DFT results

compound	space group	case	theory	remark	result
Au4Sn3	I-43d	-	r2SCAN	metallic, and in good metals electrons carry most of the heat	bulk over shear modulus 14.0; longitudinal sound speed 2.75 km/s; transverse sound speed 0.70 km/s; mean sound speed 0.80 km/s; Debye temperature 86 K; minimum lattice thermal conductivity 0.30 W/(m K)
SiTi₂	I4/mcm, No. 140	-	r2SCAN	without LO-TO splitting	top optical phonon 453 cm⁻¹
OSSb₂Se	P1, No. 1	-	HSE06	without LO-TO splitting	top optical phonon 600 cm⁻¹
AgAuSe₄Y₂	P6̄m2, No. 187	-	r²SCAN+rVV10 and r²SCAN	-	strongest infrared line 164 cm-1; strongest infrared line's intensity 1194 km/mol; total infrared intensity 1585 km/mol; highest polar longitudinal frequency 277 cm-1
CdI₈Mn₃	R3̄m, No. 166	-	r²SCAN+U+rVV10	-	electron mass (in the ab plane) 0.33 m_e; electron mass (along c) 0.74 m_e
Pd/AlP(001) Schottky junction	-	-	r2SCAN	-	interface energy -1.43 J/m²
Mg2Rh4InSn	P4/mmm	-	r2SCAN	-	resistivity times mean free path along worst axis 23.3 ×10⁻¹⁶ Ω m²
C	Fd3̄m, No. 227	Be–vacancy pair	HSE06	shallow levels aren't counted	highest stable charge 1 e